Calculated properties

r2SCAN gives CaMgCu₁₀ (Pmmm, #47) a g(EF) of 0.31 per eV per atom.
r2SCAN gives the (201̄) surface plane of Ca₂AuSi₂ (C2/m, #12) a specific surface energy of 0.79 J/m^2.
r²SCAN and r²SCAN+rVV10 predicts that MoO2Br2 (Cc) (remark: signs depend on the cell's orientation) has a lattice-mediated part of the Pockels coefficient r33 of -14.7 pm/V, a lattice-mediated part of the Pockels coefficient r31 of 3.56 pm/V, a lattice-mediated part of the Pockels coefficient r53 of 2.91 pm/V, a lattice-mediated part of the Pockels coefficient r13 of -3.63 pm/V, a lattice-mediated part of the Pockels coefficient r42 of -0.05 pm/V and a lattice-mediated part of the Pockels coefficient r23 of 0.87 pm/V.
r2SCAN gives a substitutional Al impurity at the Hf site paired with a substitutional Y impurity at the Hf site (Al_Hf–Y_Hf) in ordered Hf₀.₅Zr₀.₅O₂ (Pc, #7) (an ordered alloy) a metastable (2-/-) defect level above the top of the valence band of 0.62 eV.
HSE06 predicts that the (210) surface of perovskite KNiF3 (Pm-3m) (ending in KF over NiF2, from the bulk band edges) has a CBM depth below vacuum of 0.75 eV.
r2SCAN gives ordered Sn₀.₅Ge₀.₅F₃ (Fm3̄m, #225) an enthalpy of formation of -2.53 eV atom⁻¹.
r2SCAN predicts that LaTa₃O₉ (P2₁/m, #11) has a magnetic moment per atom of 0.00 μB per atom.
r2SCAN gives Pd₆Al₂B (Fm3̄m, #225) a g(EF) of 0.38 per eV per atom.
r2SCAN gives ε-GaTe (P-6m2) (remark: signs depend on the cell's orientation) a second-harmonic generation coefficient d22 of -54.5 pm/V.
r2SCAN gives SrMg₄In₁₅ (P4/mmm, #123) an unscreened plasma frequency of 6.51 eV, an rms Fermi velocity ⟨v_F²⟩^(1/2) of 9.99 ×10⁵ m/s, an electrical resistivity times electron MFP of 12.4 ×10⁻¹⁶ Ω m², a lowest Drude plasma frequency of 5.58 eV, an ωp,max of 6.93 eV and a resistivity scaling figure of merit ρλ for the best axis of 11.1 ×10⁻¹⁶ Ω m².
r2SCAN predicts that Mg₂HfTa₃N₆ (C2/m, #12) has an ε′(633 nm) of -4.5 and an imaginary part of the relative permittivity at 633 nm of 12.
r²SCAN+U gives weberite-type Ag₂NiCrF₇ an enthalpy of formation of -2.18 eV atom⁻¹.